Calculated properties

With WC, we obtain for gamma-Cu3Sn a unit cell volume of 224.6 Å³ and a number of atoms in the cell of 16.
With Buckingham (force field), we obtain for TiO2-II (Pbcn) a unit cell volume (12 atoms) of 120.1 Å³.
Calculations on SrPbF6 (Fm-3m) with DFT (PBEsol) yield a cell volume of 712.3 Å³ and a number of atoms in the cell of 32.
With r2SCAN+U+rVV10, we obtain for PbVI4 (C2/m) a volume of the conventional unit cell (12 atoms) of 454.9 Å³.
With HSEsol, we obtain for Pd2CuIn3 (P4/mmm) a volume of the unit cell of 100.5 Å³ and a number of atoms in the cell of 6.
Calculations on Rh3Mg2In (P4/mmm, #123) with DFT (PBEsol) yield a cell volume (Z = 1) of 91.09 Å³.
Calculations on MoWSe4 (P-6m2, #187) with rev-vdW-DF2 yield a cell volume (6 atoms) of 123.5 Å³ and a volume per atom of 20.58 Å³.
With DFT (PBEsol), we obtain for Cd4Hg2S3TeSe2 (Cm) a unit cell volume (Z = 2) of 659.6 Å³ and a volume per atom of 27.48 Å³.
Calculations on NaBiSe2 (R-3m, #166) with hybrid DFT (HSE06) yield a cell volume (hexagonal axes, Z = 3) of 323.3 Å³.
With r2SCAN+rVV10, we obtain for C22H26O6S (Amm2, #38) a unit cell volume (Z = 2) of 1059 Å³.
With SOGGA, we obtain for Sr2FeNbO6 (C2/m) (remark: not the ground state) a conventional cell volume of 245.6 Å³, a number of atoms in the cell of 20 and a volume per atom of 12.28 Å³.
With DFT (r2SCAN), we obtain for PtNi2Cu3 (Pm, #6) a volume of the unit cell (6 atoms) of 71.40 Å³.
With MACE-MPA-0 (machine-learned potential), we obtain for YPt2B2C (I4/mmm, #139) a volume of the unit cell (12 atoms) of 156.9 Å³.
Calculations on R-Nb2O5 with PET-OMAD-S (machine-learned potential) yield a volume of the conventional unit cell (Z = 2) of 195.1 Å³ and a volume per atom of 13.93 Å³.
Calculations on Cu2CdSnTe2Se2 (Fmm2, #42) with r2SCAN+rVV10 yield a conventional cell volume (Z = 4) of 860.5 Å³ and a volume per atom of 26.89 Å³.
Calculations on Sc4Ge2N (I4/mmm, #139) with DFT (PBEsol) yield a conventional cell volume (14 atoms) of 249.6 Å³ and a volume per atom of 17.83 Å³.
Calculations on Li6Zn5Sn (Immm, #71) with AM05 (remark: doubtful: it relaxed to a cell whose proportions differ from the given one's by over 8%) yield a cell volume V of 344.6 Å³ and a number of formula units Z of 2.
With DFT (PBE), we obtain for LaTeBr (P2_1/c, #14) a unit cell volume (Z = 4) of 450.6 Å³.
Calculations on clinopyroxene MgGeO3 (C2/c) with rigid-ion Morse (force field) yield a unit cell volume of 464.3 Å³ and a number of atoms in the cell of 40.
Calculations on Pb7Bi3Te8 (P-3m1, #164) with DFT (r2SCAN) yield a unit cell volume of 625.0 Å³, a number of formula units Z of 1 and a volume per atom of 34.72 Å³.
With DFT (PBEsol), we obtain for CoZn (P4/mmm, #123) a unit cell volume (2 atoms) of 23.21 Å³.
With hybrid DFT (HSE06), we obtain for Ti2GeC (R-3m, #166) a unit cell volume (hexagonal axes, 12 atoms) of 158.9 Å³.
With TM, we obtain for PbSn4Se5 (R-3m, #166) a unit-cell volume (hexagonal axes) of 807.2 Å³, a number of formula units Z of 3 and a volume per atom of 26.91 Å³.
With MACE-MPA-0 (machine-learned potential), we obtain for CaPbSn2O6 (I-42m) a cell volume (Z = 2) of 268.9 Å³.